- Li2MgSnGe2 (R3m): PBE unit cell volume (hexagonal axes, Z = 3) 386.9 Å³